Simulation summary

When a-Si21.2Y9.2Ta3.8O65.8 is calculated with r²SCAN (remark: a learned potential made the glass), the theoretical gap with tail states is 4.171 eV.
When Mn2CaSb2 (No. 164) (T/K = 300) is calculated with r2SCAN+rVV10, the frequency below which heat is carried (50%) is 52 cm-1 and the frequency below which heat is carried (90%) is 93 cm-1.
When Zn2CdMgO4 (No. 121) is calculated with SevenNet-l3i5 (machine-learned potential), the lowest optical phonon at the zone centre (negative if imaginary) is 109.8 cm⁻¹.
We ran r2SCAN+rVV10 on Ba4SnI4 (C2/m) and found that its theoretical band gap is 0.32 eV.
We ran r²SCAN on CaPdO3 (P63/mmc) (at 8 GPa) and found that its mean electron mass is 0.84 electron masses.
We ran r²SCAN on PtGeS (No. 29) (remark: signs depend on the cell's orientation) and found that its Pockels coefficient (r33) is 0.55 pm/V, its Pockels coefficient (r51) is -0.38 pm/V, its Pockels coefficient (r42) is -0.36 pm/V, its Pockels coefficient (r13) is -0.16 pm/V and its Pockels coefficient (r23) is 0.03 pm/V.
We ran r2SCAN+rVV10 with HSE06 band edges on Gd_Ni in CdI2-type NiO2 (remark: 4f levels left out) and found that its transition level above valence band (+2/+1) is 1.19 eV, its transition level below conduction band (+2/+1) is 1.29 eV, its transition level above valence band (+1/0) is 1.64 eV, its transition level below conduction band (+1/0) is 0.84 eV, its transition level above valence band (0/-1) is 1.67 eV and its transition level below conduction band (0/-1) is 0.82 eV.
When black ZnP2 is calculated with HSE06+SOC, the undoped conductivity over relaxation time (best conducting, 900 K) is 0.0033 ×10¹⁸ per Ω m s, the undoped conductivity over relaxation time (second, 900 K) is 0.00034 ×10¹⁸ per Ω m s and the undoped conductivity over relaxation time (third, 900 K) is 0.00017 ×10¹⁸ per Ω m s.
When NbWPd2 (Pmmm) is calculated with SevenNet-0 (machine-learned potential) (remark: without LO-TO splitting), the top optical phonon is 191 cm⁻¹.
When Pt4W (No. 87) is calculated with HSE, the theoretical band gap is 0.00 eV.
When Cu2S(100)/CdTe(110) is calculated with r2SCAN+rVV10, the work of separation is 0.305 J/m², the shortest distance across is 2.58 Å and the interface dipole is 0.159 eV.
When Sr on Ag's site in Ag2ZnGeSe4 (I-4) (site 2c at 0 0.5 0.25, in the growth that favours it most) is calculated with r2SCAN with HSE06 band edges, the formation energy with Fermi level at valence band top (charge +1) is 0.27 eV, the formation energy with Fermi level at valence band top (charge 0) is 1.52 eV and the formation energy with Fermi level at valence band top (charge -1) is 3.14 eV.
When an orthorhombic perovskite BaTiO3(010)/Sc4C3(110) stack is calculated with r2SCAN+rVV10 with HSE06 band edges, the valence offset (film less substrate) is -4.11 eV and the conduction offset (film less substrate) is -1.57 eV.
We ran r²SCAN on ZnGeAs2 (No. 115) (T/K = 300) and found that its lattice thermal conductivity (a) is 28 W/(m K), its lattice thermal conductivity (b) is 28 W/(m K) and its lattice thermal conductivity (c) is 22 W/(m K). Experiment gives ZnGeAs2 (I-42d) a thermal conductivity of 10.5 W/(m K) (298 K) and a thermal conductivity of 0.11 W/(cm K) (300 K).
We ran r2SCAN+rVV10 on SiAsTe3 (No. 148) (T/K = 300) and found that its median speed (heat carriers along the worst direction) is 1.1 km/s and its median lifetime (heat carriers along the worst direction) is 41 ps.
When TlYbS2 (R-3m) is calculated with r²SCAN, the gap slope with pressure is -14.8 meV/GPa, the theoretical gap slope with log volume is 0.71 eV, the theoretical least direct gap slope with log volume is 0.17 eV, the log moment slope with log volume is 0.29 and the hydrostatic bulk modulus is 48.1 GPa.
We ran r2SCAN+U on FrNiGaF6 (Imma) and found that its Neel temperature is 11 K, its mean field temperature is 36 K, its Curie Weiss temperature is -36 K, its magnon bandwidth is 9.2 meV, its fastest magnon speed is 5.0 km/s and its slowest magnon speed is 1.2 km/s.
We ran evGW0@r2SCAN on epsilon-In2S3 ([0001]–[1-100] shear strain: +4.5%) and found that its theoretical smallest direct gap is 1.728 eV. As measured, unstrained In2S3 (β, I41/amd) has a smallest direct gap of 2.03 eV (300 K, optical).
We ran r2SCAN with HSE06 band edges on V_Se in PtGeSe (No. 29) and found that its zero phonon line (hole capture at charge 0) is 0.52 eV, its relaxation energy (hole capture at charge 0) is 0.13 eV, its mean phonon energy (hole capture at charge 0) is 15 meV and its emission peak if radiative (hole capture at charge 0) is 0.40 eV.
We ran r²SCAN on AlInAu14 (No. 38) and found that its volume is 17.6 Å³ per atom.
We ran r²SCAN on ZnNi12B5 (No. 71) and found that its states at the Fermi level per eV per atom of its element (Ni 3d) is 0.51, its states at the Fermi level per eV per atom of its element (Zn 3d) is 0.010 and its states at the Fermi level per eV per atom of its element (B 2p) is 0.19.
We ran r2SCAN with HSE06 band edges on an YAs/6H-SiC(0001) Schottky junction (remark: this method failed its lab check) and found that its electron barrier is 1.43 eV and its hole barrier is 1.48 eV.
When Rb3FeP2O8 (No. 12) is calculated with r2SCAN+U, the nearest neighbours (P–O) is 1.52 Å, the nearest neighbours (Fe–O) is 2.02 Å and the nearest neighbours (Rb–O) is 2.77 Å.
When TiCu2Ga (Fm-3m) (on the lattice of TiCu2Al) is calculated with r²SCAN, the theoretical band gap is 0.00 eV.